DFT results

SrTaAsO6 [P312, #149] by r2SCAN → abs(C_Q) for Ta 1386 MHz, highest NQR transition frequency for Ta 297 MHz, As-site V_zz -0.86 ×10²¹ V/m², asymmetry parameter of the electric field gradient at As 0.00, abs(C_Q) for As 6.49 MHz, highest NQR transition frequency for As 3.25 MHz
Ba2SrAlGe2 [Ibam, #72] by r2SCAN → abs(C_Q) for Sr 39.1 MHz, highest NQR transition frequency for Sr 6.40 MHz, Al-site V_zz 0.05 ×10²¹ V/m², asymmetry parameter of the electric field gradient at Al 0.09, abs(C_Q) for Al 0.193 MHz, highest NQR transition frequency for Al 0.058 MHz
CsK2Tl3I6 [C2/m, #12] by r²SCAN+rVV10 → abs(C_Q) for K 0.560 MHz, highest NQR transition frequency for K 0.280 MHz
KNbO(P2O7) [P21/c, #14] by r2SCAN → abs(C_Q) for Nb 51.5 MHz, highest NQR transition frequency for Nb 8.56 MHz